Simulation summary

FeNi6 (space group R-3m) by MACE-MPA-0 (machine-learned potential) (remark: without LO-TO splitting) -> highest optical phonon frequency at Γ 282 cm-1
IrMgLa (space group Pnma) by r²SCAN (remark: metallic, and in good metals electrons carry most of the heat) -> K/G 2.82, longitudinal sound velocity vL 3.73 km/s, transverse sound velocity 1.83 km/s, Debye velocity 2.06 km/s, θD 217 K, κ_min 0.52 W/(m·K)
Lu3SbO7 (space group Cmcm) by HSE -> calculated energy band gap 4.7 eV
Pd7InP2 (space group I4/mmm) by r²SCAN -> shear modulus 48.4 GPa, elastic modulus (E) 132 GPa, ν 0.37, theoretical density 9.89 g/cm³, bulk modulus under hydrostatic loading 167 GPa, AU 0.22
Ag4NiF7 (space group P-1) by r2SCAN+U -> elastic constant C45 -1.8 GPa, elastic constant C46 0.2 GPa, elastic constant C56 -6.0 GPa
CuBi2KS4 (space group Cmc21) by r²SCAN -> frequency of the highest polar LO mode 279 cm-1
Cu2YF6 (space group C2/m) by r²SCAN -> elastic constant C46 6.4 GPa
HfZrO4 (space group P21), H on O's site, site 2a at 0.43 0.14 0.37, in the growth that favours it most by r2SCAN with HSE06 band edges (remark: further charges may be stable) -> defect formation energy of the +1 charge state for EF at the valence band edge -3.49 eV, defect formation energy of the 0 charge state for EF at the valence band edge 1.34 eV, defect formation energy of the -1 charge state for EF at the valence band edge 6.17 eV
Zn6Au6Y (space group Immm) by r²SCAN -> reflectance at 450 nm 67 %, reflectance at 550 nm 71 %, reflectance at 633 nm 71 %, reflectance at 650 nm 71 %
Rh5NbSi (space group P4/mmm) by r²SCAN -> small-sphere absorption in water over the 400–700 nm range 7.8 μm²/μm³, small-sphere absorption in water over the 700–1350 nm range 4.7 μm²/μm³
vlodavetsite (Ca2Al(SO4)2ClF2·4H2O), (101) slab, terminated by a half-occupied layer of Cl over H by r²SCAN -> shift of the outer Cl atoms toward the vacuum, relative to the slab midplane -0.10 Å
Fe2V (space group I4/mmm) by r²SCAN -> ΔEf -0.1 eV per atom